DFT results

With r²SCAN+rVV10, we obtain for C$_{5}$H$_{6}$N$_{10}$O in P$\bar{1}$ an energy above hull of 375 meV/atom, a cohesive energy of 4.60 eV/atom and a density of 1.84 g/cm³. Calculations on La$_{2}$CuZrO$_{6}$ in P2$_{1}$/m with r²SCAN+U yield an energy above hull of 24 meV/atom and a density of 6.60 g/cm³. Calculations on SrCa$_{8}$Bi$_{6}$ in R$\bar{3}$ with r²SCAN+rVV10 yield an energy above hull of 22 meV/atom, a cohesive energy of 3.37 eV/atom, a density of 5.12 g/cm³ and a formation energy with spin-orbit coupling of -1.020 eV/atom. Calculations on CsRbSnTe$_{3}$ in P$\bar{1}$ with r²SCAN+rVV10 yield an energy above hull of 14 meV/atom, a cohesive energy of 2.95 eV/atom, a density of 4.45 g/cm³ and a formation energy with spin-orbit coupling of -0.850 eV/atom. Calculations on RbLa$_{2}$AgTe$_{4}$ in Cmcm with r²SCAN+rVV10 yield an energy above hull of 4 meV/atom, a cohesive energy of 4.29 eV/atom, a density of 5.65 g/cm³ and a formation energy with spin-orbit coupling of -1.478 eV/atom. With r²SCAN+U, we obtain for CaFe$_{3}$Si$_{4}$O$_{12}$ in C2 an energy above hull of 7 meV/atom and a density of 3.80 g/cm³. With r²SCAN+rVV10, we obtain for Fr$_{2}$KYAt$_{6}$ in Fm$\bar{3}$m an energy above hull of 45 meV/atom, a density of 5.76 g/cm³ and a formation energy with spin-orbit coupling of -1.308 eV/atom. Calculations on CsTaSe$_{3}$ in P6$_{3}$mc with r²SCAN+rVV10 yield an energy above hull of 5 meV/atom, a cohesive energy of 4.62 eV/atom, a density of 6.07 g/cm³ and a formation energy with spin-orbit coupling of -1.175 eV/atom. Calculations on RbCuMnBr$_{6}$ in C2 with r²SCAN+U+rVV10 yield an energy above hull of 85 meV/atom and a density of 3.90 g/cm³. Calculations on HgHfSe$_{2}$ in R3m with r²SCAN+rVV10 yield an energy above hull of 52 meV/atom, a cohesive energy of 4.32 eV/atom, a density of 8.22 g/cm³ and a formation energy with spin-orbit coupling of -1.086 eV/atom. Calculations on Rb3FeS3 in P21/c with r²SCAN+rVV10 yield an energy above hull of 0.0 meV/atom, a cohesive energy of 3.57 eV/atom and a density of 3.28 g/cm³. Calculations on SrCa$_{2}$PbSe$_{4}$ in P2/m with r²SCAN+rVV10 yield an energy above hull of 19 meV/atom, a cohesive energy of 4.45 eV/atom, a density of 5.16 g/cm³ and a formation energy with spin-orbit coupling of -1.886 eV/atom.